| Formula | Space group | System | Method | Remark | Result | experiment |
|---|---|---|---|---|---|---|
| Sc4NiGa12 | Im-3m, No. 229 | - | r²SCAN | - | Ga 4p orbital occupancy per atom 2.2; Ga 4p-band center vs. EF (occupied states) -3.99 eV | - |
| (100)-oriented ScAlN2 surface | Pna21, No. 33 | - | r²SCAN | - | surface ionisation energy 4.5 eV | - |
| AgAlCr4Te8 | F-43m, No. 216 | - | r2SCAN+rVV10 | - | effective DOS Nv (T = 300 K) 5.8e+19 cm⁻³; energy separation to the next valence band of the same spin 0.00 eV; E_VBM − E_VBM(opposite spin) 0.00 eV | - |
| dolomite-type BaSn(BO3)2 | - | at 300 kelvin | r²SCAN | - | phonon frequency below which 50% of the heat is carried for a grain size of 100 nm 66 1/cm; phonon frequency below which 90% of the heat is carried for a grain size of 100 nm 195 1/cm | - |
| ZrTi2Ni2Pd2As4 | Pm, No. 6 | - | r²SCAN | metallic, and in good metals electrons carry most of the heat | Pugh's ratio B/G 2.39; vl 5.38 km s⁻¹; transverse sound velocity 2.79 km s⁻¹; average sound velocity 3.12 km s⁻¹; Debye temperature TD 367 K; minimum lattice thermal conductivity 0.95 W/mK | - |
| H2Te | P21/m, No. 11 | - | r2SCAN+rVV10 | - | reflection dip wavelength λ_dip 520 nm; dip reflectance 36 % | - |
| (0001)-oriented Hf6CN2 surface | P-31m, No. 162 | outermost layer 3 Hf, subsurface CN2 | r²SCAN | - | mean tensile surface stress (τ11 + τ22)/2 1.5 N/m | - |
| PdCu5Zn4 | C2/m, No. 12 | - | r²SCAN | - | first-neighbor distance r(Cu–Zn) 2.53 Å; distance between nearest copper atoms 2.60 Å; first-neighbor distance r(Pd–Zn) 2.60 Å | - |
| Y2Zr2O5S2 | I4/mmm, No. 139 | - | r²SCAN | - | atomic volume 17 Å³/atom | - |
| La2InSbO7 | Imma, No. 74 | - | r²SCAN | - | energy above the convex hull 0.0 meV/atom; cohesive energy per atom 5.70 eV/atom; calculated density 6.68 g/cm3; E_form (SOC) -2.729 eV/atom | - |
| La5Ru2Au | I4/mcm, No. 140 | - | r²SCAN | - | ε″ (interband, 3 eV) 14; ε″ (interband, 5 eV) 7.4 | - |
| Zr3IrPt2Al3 | P-62m, No. 189 | - | r²SCAN | - | ε″ (interband, 0.5 eV) 57; ε″ (interband, 0.75 eV) 45; ε″ (interband, 1 eV) 42; ε″ (interband, 1.25 eV) 31; ε″ (interband, 1.5 eV) 22; ε″ (interband, 2 eV) 19 | - |
| Y4CN | Imma | - | r²SCAN | - | B0 79 GPa | - |
| GaV4S8 | F-43m, No. 216 | - | PBE+U | - | net magnetic moment μ 0.5 μ_B/atom | saturation moment per atom 0.062 μB |
| 9R-BaMnO3 | - | - | r²SCAN | - | formation enthalpy -2.6 eV/atom | - |
| Ta2TeSe2 | C2/m, No. 12 | - | r2SCAN+rVV10 | - | ε″ (interband, 0.5 eV) 18; ε″ (interband, 0.75 eV) 14; ε″ (interband, 1 eV) 16; ε″ (interband, 1.25 eV) 9.7; ε″ (interband, 1.5 eV) 9.5; ε″ (interband, 2 eV) 10 | - |
| ZnInGaTe2Se2 | C2 | - | r2SCAN+rVV10 and r2SCAN | - | largest squared electromechanical coupling factor for thickness-shear vibration 1.0 %; highest e31,f under substrate clamping 0.16 C/m2; maximum energy harvesting figure of merit 0.28 GPa | - |
| shandite Ni3Pb2S2 | - | - | r²SCAN | - | magnitude of e²qQ/h at the S site 2.08 MHz; highest zero-field quadrupole resonance frequency of the S nuclei 1.04 MHz | - |
| Cs4GaI5 | I4 | - | r2SCAN+rVV10 | - | magnitude of e²qQ/h at the Ga site 16.2 MHz; highest zero-field quadrupole resonance frequency of the Ga nuclei 8.10 MHz | - |
| La4Sb2PN2 | C2/m, No. 12 | - | r2SCAN+rVV10 | - | elastic tensor component C11 63.6 GPa; elastic tensor component C12 25.6 GPa; elastic tensor component C13 17.4 GPa; elastic tensor component C22 94.1 GPa; elastic tensor component C23 44.5 GPa; elastic tensor component C33 66.3 GPa | - |
| Sc5Co | C2/m, No. 12 | - | r²SCAN | - | B0 61 GPa | - |
| H as an interstitial at the interface of SiO2 on Si(110), abrupt model | - | 0.8×10¹⁴ per cm² | r²SCAN | another sort of site lies lower; a nearly equal site gives another shift; includes band bending; an idealized interface; this method failed its lab check | upward shift of the SiO2 band edges relative to silicon caused by the dopant -0.17 eV | - |
| TeSeO | P21, No. 4 | - | r2SCAN+rVV10 | - | formation enthalpy -0.5 eV/atom | - |
| GeI2 | R-3m, No. 166 | - | r2SCAN and r2SCAN+rVV10 | - | wavenumber of the highest-lying longitudinal polar phonon 188 1/cm | - |
| Os (0001)/ML h-BN contact | - | - | r2SCAN+rVV10 with HSE06 band edges | - | electron Schottky barrier 3.515 eV; hole Schottky barrier 2.106 eV | - |
| M23C6-type Mo2Cr21C6 | - | - | r²SCAN | - | formation enthalpy 0.1 eV/atom | - |
| MgTi4S8 | R-3m, No. 166 | - | HSE06 | - | electronic DOS in a window of about ±0.4 eV centered on the Fermi energy 0.337 states/eV per atom | - |
| HgZnSe2 | Pna21, No. 33 | Se_i defect | r2SCAN+rVV10 with HSE06 band edges | - | ZPL of the conduction-band-to-defect transition (initial charge state +1) 0.73 eV; lattice relaxation energy for electron capture by the +1 charge state 0.34 eV; average phonon energy for electron capture in charge state +1 16 meV; lower-bound estimate of the Huang–Rhys parameter S for electron trapping in charge state +1 21.4; classical NMP barrier (e⁻ capture, initial charge state +1) 0.11 eV; PL peak position for radiative electron capture by the +1 charge state 0.39 eV | - |
| Zn2V3O8 | C2/m, No. 12 | V/Zn site exchange, charge: 0 | r2SCAN+U | - | energy required to interchange two atoms on nearby lattice sites 1.04 eV | - |
| FrBa2Cr2F11 | I4/mmm | - | r2SCAN+U | - | effective mass of conduction electrons within the a–b plane 9.0 m0; electron effective mass along c 2.9 m0 | - |
| Cs2HgSiSe4 | I-42m, No. 121 | - | HSE06 | - | formation enthalpy -0.9 eV/atom | - |
| ZnIn2Te2Se2 | P1, No. 1 | - | r2SCAN and r2SCAN+rVV10 | - | highest linear electro-optical (Pockels) coefficient 6.34 pm/V; largest product of the cubed refractive index and the Pockels coefficient 147 pm/V; max. EO figure of merit n³r/εr (εr parallel to the field) 13.1 pm/V | - |